First-principles data

Q: What does rMS-RPBEl give for silicon on the gallium site (SiGa) (next to 2 As and 2 P) in monoclinic Ga₅P₂As₂Sb in #5 (sublattice concentration 1/15) (remark: doubtful: it includes the strain energy of another functional's geometry)?
A: The energy of substitution is 1.5 eV.

Task: estimate the r²SCAN+SOC result for tetragonal HgCuAuSiS₄ in #82.
Answer: E_form -0.4 eV/atom

Task: estimate the r2SCAN result for trigonal Ti₆ON in #163.
Answer: Ti 3d orbital occupancy per atom 2.8, band center ε_3d − E_F of occupied Ti states -1.42 eV, O 2p orbital occupancy per atom 4.9, band center ε_2p − E_F of occupied O states -7.35 eV, N 2p orbital occupancy per atom 4.2 and band center ε_2p − E_F of occupied N states -5.19 eV

Q: What does r2SCAN give for the (011̄5) face of rhombohedral Co₄Mn in #166?
A: The electron work function is 4.8 eV.

Task: estimate the r²SCAN+rVV10 result for monoclinic Bi₄Pt₃ in #12.
Answer: elastic stiffness C46 8.4 GPa

Q: What does r²SCAN+rVV10 give for orthorhombic SnGaON in #29?
A: The rms displacement of Ga along the a axis at 298 K is 0.069 Å, the u_rms(Ga) along b at 298 K is 0.083 Å, the rms thermal displacement of Ga atoms parallel to c at 298 K is 0.068 Å, the rms displacement of Sn along the a axis at 298 K is 0.087 Å, the u_rms(Sn) along b at 298 K is 0.082 Å and the rms thermal displacement of Sn atoms parallel to c at 298 K is 0.086 Å.

Task: estimate the HSE06 result for triclinic Mn₄CoSr₇Sb₄O₂₄ in #1.
Answer: E_form -2.2 eV/atom

Task: estimate the r²SCAN+rVV10 result for the PdBi₂/single-layer HfS₂ contact.
Answer: unrelaxed work of adhesion 0.412 J m⁻², vertical distance between the monolayer and the surface 3.25 Å, contact work function 3.80 eV and vacuum level with the sheet relative to that without it 1.28 eV